Within DFT-HSE06, Ti<sub>2</sub>MnS<sub>6</sub> in P-3m1 is found to have a HSE06 birefringence at 193 nm of 0.336 and a HSE06 refractive index at 193 nm of 1.54.